IrAl<sub>3</sub> in Pm-3n by r²SCAN -> V/N 14.4 Å^3/atom